Q: What does LDA give for Ir2ZnAl intermetallic (P4/mmm, tetragonal)?
A: The electronic density of states near the Fermi level (within about 0.2 eV) is 0.213 states/eV per atom.

Q: What does r²SCAN give for Na2Zn(CO3)2 (R-3, rhombohedral)?
A: The mn* parallel to the (001) plane is 0.73 mₑ and the me*[001] is 0.97 mₑ.

Task: estimate the r²SCAN result for Pd3Bi2S2 (C2/m).
Answer: Bader partial charge averaged over Pd sites -0.09 e, Bader partial charge averaged over Bi sites 0.67 e and Bader partial charge averaged over S sites -0.54 e

Q: What does r2SCAN + spin-orbit coupling give for Ge2AsS2 (C2/m, monoclinic) (remark: The undoped crystal's own electrons and holes change the coefficient by 10 μV/K or more up to 10²¹ per cm³ at 300 K, up to 10²¹ at 600 K and up to 10²¹ at 900 K, and the second set's often at heavier doping and lower temperature too. Those values hang on the overlap, and on giving electrons and holes the same relaxation time. r2SCAN can close a real gap. HSE06 gives these bands no gap)?
A: The intrinsic thermopower along the most conductive direction at 300 K is 7 μV/K, the intrinsic thermopower along the most conductive direction at 600 K is 13 μV/K, the intrinsic thermopower along the most conductive direction at 900 K is 18 μV/K, the zero-doping Seebeck coefficient at 300 K in the second most conductive principal direction is 4 μV/K, the zero-doping Seebeck coefficient at 600 K in the second most conductive principal direction is 7 μV/K and the zero-doping Seebeck coefficient at 900 K in the second most conductive principal direction is 10 μV/K.

Task: estimate the r2SCAN+rVV10 result for C6H18FeHgN4Sb2Se5 (P-1, triclinic).
Answer: number of electrons in occupied 2p states per N atom 3.7, centre of gravity of the occupied N 2p states with respect to the top of the valence band -6.86 eV, number of electrons in occupied 1s states per H atom 0.6, centre of gravity of the occupied H 1s states with respect to the top of the valence band -7.05 eV, number of electrons in occupied 5d states per Hg atom 10 and centre of gravity of the occupied Hg 5d states with respect to the top of the valence band -7.07 eV

Q: What does r²SCAN give for gamma-Si3N4 (Fd-3m, cubic) (absolute temperature 300 K)?
A: The third-order anharmonic force in classically sampled thermal configurations as a percent of the harmonic force is 9, the 100 × τ_4ph⁻¹/τ_total⁻¹ for heat-carrying modes is 1 and the coherences' conductivity κC as a percentage of total lattice thermal conductivity is 1.

Q: What does r2SCAN + spin-orbit coupling give for conduction-band electrons in lead titanium oxide PbTi2O6 (C2/m, monoclinic)?
A: The S at carrier concentration 1e+18 cm⁻³ and T = 300 K is -462 μV/K, the S at carrier concentration 1e+19 cm⁻³ and T = 300 K is -268 μV/K, the S at carrier concentration 1e+20 cm⁻³ and T = 300 K is -106 μV/K and the S at carrier concentration 1e+21 cm⁻³ and T = 300 K is -43 μV/K.

Q: What does r²SCAN give for phase Pi Al3Si2O7(OH)3?
A: The spontaneous polarization Ps is 0.0 μC cm⁻².